DFT results

At the r2SCAN+rVV10 level, LaLi2NaBr6 (space group R3) shows a calculated energy band gap of 4.29 eV.
At the r2SCAN level, AcK2IO6 (space group Fm-3m) shows a main component V_zz of the EFG tensor at K of 0.00 ×10²¹ V/m², a main component V_zz of the EFG tensor at Ac of 0.00 ×10²¹ V/m², a main component V_zz of the EFG tensor at I of 0.00 ×10²¹ V/m², a main component V_zz of the EFG tensor at O of 13.8 ×10²¹ V/m², a quadrupole asymmetry parameter for oxygen of 0.00 and an O quadrupolar coupling constant C_Q (absolute value) of 8.56 MHz.
At the r2SCAN+rVV10 level, C24H32Br6N4Pb (space group P-1) shows an atomic volume of 10.7 Å³ per atom.
According to PET-OMat-S (machine-learned potential), Cu4AgCo3 (space group P2/m) has a Voigt–Reuss–Hill shear modulus of 54.81 GPa, a polycrystalline Young's modulus (Hill) of 146.2 GPa, a Voigt-Reuss-Hill Poisson ratio ν_VRH of 0.333, a longitudinal acoustic velocity (polycrystalline average) of 4.901 km/s, a v_t (polycrystal) of 2.451 km/s and a Debye temperature (elastic) of 355.0 K.
According to r2SCAN+rVV10, IrBaGe (space group P4/nmm) (remark: metallic, and in good metals electrons carry most of the heat) has a K/G of 1.49, a speed of sound (longitudinal) of 2.85 km/s, a transverse speed of sound of 1.70 km/s, a Debye sound velocity v_D of 1.88 km/s, a Debye characteristic temperature of 184 K and a minimal lattice thermal conductivity (k_min) of 0.37 W m⁻¹ K⁻¹.
At the r2SCAN level, GaRh3Mg2 (space group P-3m1) shows a main component V_zz of the EFG tensor at Mg of 0.00 ×10²¹ V/m², a main component V_zz of the EFG tensor at Ga of -0.19 ×10²¹ V/m², a quadrupole asymmetry parameter for gallium of 0.00, a Ga quadrupolar coupling constant C_Q (absolute value) of 0.769 MHz and a max. NQR freq. (Ga) of 0.384 MHz.
According to PBEsol, B3AlN3As (space group Pmm2) has a formation enthalpy of -0.71 eV atom⁻¹.
At the DD-RSH-CAM level, an Al_Zn center in kesterite SnZnAg2Te4 shows a (0/+) thermodynamic transition level above the valence band edge of 1.07 eV and a (0/+) thermodynamic transition level below the conduction band edge of 0.01 eV.
At the r2SCAN with spin–orbit coupling level, positive charge carriers (holes) in LaGeS3 (space group P2_1/c) shows a Seebeck coefficient at 900 K and a carrier concentration of 1e+18 cm⁻³ of 675 μV/K, a Seebeck coefficient at 900 K and a carrier concentration of 1e+19 cm⁻³ of 477 μV/K, a Seebeck coefficient at 900 K and a carrier concentration of 1e+20 cm⁻³ of 282 μV/K and a Seebeck coefficient at 900 K and a carrier concentration of 1e+21 cm⁻³ of 111 μV/K.
According to r2SCAN, Pt3MgLa2P4 (space group P-4m2) has a calculated density of 9.06 g cm⁻³.
At the HSE06+BSE level, CsRbH2Cl4 (space group I422) shows a lowest direct exciton binding energy of 1.028 eV, a lowest dipole-allowed exciton energy of 5.577 eV and a n(589 nm) with excitonic effects of 1.738.
At the r2SCAN level, InCoLa3 (space group P1) shows a worst-axis ρ_0λ of 49.7 ×10⁻¹⁶ Ω m².
According to r2SCAN+rVV10, N2H8TcCl6 (space group Fm-3m) has a formation enthalpy of -0.85 eV atom⁻¹.
At the r2SCAN level, Y5Sr (space group Amm2) shows a partial DOS of Sr 4d states at E_F per eV and Sr atom of 0.68 and a partial DOS of Y 4d states at E_F per eV and Y atom of 0.82.
According to r2SCAN, NiPd2Zn3 (space group P-3m1) has an average atomic basin volume of nickel from Bader analysis of 12.7 Å3, an average atomic basin volume of palladium from Bader analysis of 16.5 Å3 and an average atomic basin volume of zinc from Bader analysis of 11.2 Å3.
According to r2SCAN, the As_N–Fe_Ga center in wurtzite GaN has a (+/2+) thermodynamic transition level above the valence band edge of -0.10 eV, a (0/+) thermodynamic transition level above the valence band edge of 0.94 eV and a (-/0) thermodynamic transition level above the valence band edge of 2.34 eV.
At the HISS level, Ta2MgO6 (space group Amm2) (remark: doubtful) shows a hole effective mass (harmonic mean over directions) of 2.981 m₀.
At the HSE06 level, Ca4SiI4 (space group C2/m) shows a calculated energy band gap of 1.11 eV.
According to r2SCAN, the (010) surface of ErMoO4Br (space group P-1) has a specific surface energy of 0.41 J m⁻².
According to r2SCAN+rVV10 with HSE06 band edges, Pt3Sn(111) on AlF3(11−20) (rhombohedral trifluoride structure) has an E_c − E_F at the interface of 1.89 eV.
At the band alignment in G0W0 (on r2SCAN's bands) level, the (010) surface plane of beta-Mo2NdRbO8 (remark: 4f levels left out) shows an IP (G0W0, most stable surface) of 7.03 eV and a surface G0W0 electron affinity of 0.97 eV.
At the r2SCAN+U level, double perovskite OsFeCa2O6 (space group P2_1/c) (at 300 K) shows a κ_ph of 5.5 W m⁻¹ K⁻¹, an isotopically pure lattice thermal conductivity of 5.5 W m⁻¹ K⁻¹, a κ_ph with boundary scattering for 100 nm grains of 4.0 W m⁻¹ K⁻¹, a lattice contribution to the thermal diffusivity of 1.9 mm²/s, a C_V per unit volume of 2.87 MJ/(m³ K) and a heat-capacity-weighted relative anharmonic linewidth (% of phonon frequency) of 2.2.
At the r2SCAN level, a v_As× center in Ni2SrAs2 (space group I4/mmm) (As-rich) shows a defect formation enthalpy ΔH_f of 2.09 eV.
At the r2SCAN+rVV10 level, K2AgGeCl5 (space group Cmc21) shows a main component V_zz of the EFG tensor at Ag of 8.07 ×10²¹ V/m², a quadrupole asymmetry parameter for silver of 0.48, a main component V_zz of the EFG tensor at Ge of -6.77 ×10²¹ V/m², a quadrupole asymmetry parameter for germanium of 0.75, a Ge quadrupolar coupling constant C_Q (absolute value) of 32.1 MHz and a max. NQR freq. (Ge) of 5.09 MHz.
At the r2SCAN level, DyCo(CN)6 (space group P63/mmc) shows a K/G of 3.57, a speed of sound (longitudinal) of 6.21 km/s, a transverse speed of sound of 2.81 km/s, a Debye sound velocity v_D of 3.16 km/s, a Debye characteristic temperature of 336 K and a minimal lattice thermal conductivity (k_min) of 0.84 W m⁻¹ K⁻¹.
At the r2SCAN+rVV10 level, GaTiO6As (space group P-1) shows a formation enthalpy of -2.19 eV atom⁻¹.
According to r2SCAN, the (001) surface of TiTa3B4 (space group Pmm2) (ending in Ta over B, B, Ta and Ta) has a work function of 4.27 eV.
According to r2SCAN+rVV10, BiBaAs2 (space group C2/m) has an imaginary part of the interband dielectric function at 3 eV of 15 and an imaginary part of the interband dielectric function at 5 eV of 8.3.
According to PBEsol, CrMn2Pt (space group P4/mmm) (remark: doubtful) has a near-Fermi-level density of states (DOS, window half-width ≈ 0.2 eV) of 0.876 states/eV per atom, an average Fermi velocity of 3.480 10⁵ m/s, a spin polarization P close to the Fermi level of -39.57 %, a Voigt–Reuss–Hill shear modulus of 136.7 GPa, a polycrystalline Young's modulus (Hill) of 328.4 GPa and a C11 of 284.6 GPa.
At the r2SCAN+rVV10 level, TlOH (space group P2_1) shows a m*_h,b of 0.41 m₀, a m_h* (5° from a) of 0.65 m₀ and a valence-band hole effective mass at an angle of 5° to the reciprocal axis c* of 0.77 m₀.
At the PBEsol level, VNi8 (space group I4/mmm) shows a formation enthalpy of -0.14 eV atom⁻¹.
At the r2SCAN level, the (101) surface plane of Mn5Nb4Zr (space group P4/mmm) (6.0 Å film) shows a work function of 3.82 eV.